* AlB2-type CrB₂: PBEsol calculated density 5.45 g/cm3, energy above the convex hull of competing phases 80 meV/atom, N(E_F) 0.51 per eV per atom [measured: density = 5.2 g/cm³]
* Ni₂CaB₂ in No. 15: r²SCAN imaginary part of the interband dielectric function at 0.5 eV 52, imaginary part of the interband dielectric function at 0.75 eV 46, imaginary part of the interband dielectric function at 1 eV 38, imaginary part of the interband dielectric function at 1.25 eV 24, imaginary part of the interband dielectric function at 1.5 eV 19, imaginary part of the interband dielectric function at 2 eV 15
* AlMg₁₄CuO₁₆ in No. 47: r2SCAN + spin-orbit coupling (remark: The undoped crystal's own electrons and holes change the coefficient by 10 μV/K or more up to 10¹⁸ per cm³ at 900 K, and the second set's often at heavier doping and lower temperature too. Those values hang on the gap, and on giving electrons and holes the same relaxation time. r2SCAN usually makes a gap too narrow. HSE06 gives these bands a gap of 2.64 eV) S_a (undoped, 900 K) -377 uV/K, S_b (undoped, 900 K) -737 uV/K, undoped c-axis Seebeck coefficient at 900 K -740 uV/K
* W(110) on Sn-ended CaSnO3(010) (orthorhombic perovskite structure): r2SCAN+rVV10 (remark: the interface didn't stay intact) equilibrium interfacial distance d_0 1.21 Å
* CdMn₄Nb in No. 216: r²SCAN calculated density 7.057 g/cm3, mean nearest-neighbour distance 2.728 Å, length of lattice vector a 7.369 Å, mean bond length between the Cd site and its 16 nearest neighbours 3.092 Å
* Mg2Hf2Ir3 in R-3m: r²SCAN bulk elastic modulus 136 GPa
* NbI₄ in No. 36, iodine vacancy (VI), Wyckoff site 8b, x = 0.24, y = 0.24, z = 0.84: r2SCAN+rVV10 with HSE06 band edges (+/0) charge transition level above the VBM 0.64 eV, (+/0) charge transition level below the CBM 0.38 eV
* CuSr₂F₆ in No. 32: r²SCAN magnetization 0.086 T
* Zn₄RuY₅ in No. 123: r²SCAN Re(ε) at 633 nm 1.1, ε″(633 nm) 18
* PtBr in No. 166: HSE06 computed bandgap in the monolayer limit 1.94 eV
* ScLiGe in No. 129: r²SCAN heat of formation -0.69 eV/atom
* Mg₀.₂₅Mn₀.₇₅V₂O₄ in No. 88, random alloy: r2SCAN+U mixing enthalpy ΔH_mix 2.0 meV/atom, regular solution parameter Ω 0.076 eV per shared site, calculated density 4.60 g/cm3, relative volume deviation from Vegard's law 0.1 %
* Al₅Ag₅Sr₂ in No. 47: anisotropic Eliashberg theory in PBEsol T_c obtained by solving the anisotropic Eliashberg equations 0.4 K
* Mo₂N(011) surface in No. 59, terminated by N (out of MoN), with Mo (out of MoN) and Mo beneath: r²SCAN outward relaxation of surface N atoms relative to the slab center -0.24 Å
* Ag₂Cd₃P₄O₁₄ in No. 2: r2SCAN shifted to the HSE06 gap n(589 nm) at 57° from the b axis 1.76, refractive index at 589 nm in a direction 42° from the a axis 1.77, refractive index at 589 nm at 24° to the c axis 1.78
* MgRb₂IBr₃ in No. 71, at 1.5 gigapascals: PBEsol computed E_gap 3.51 eV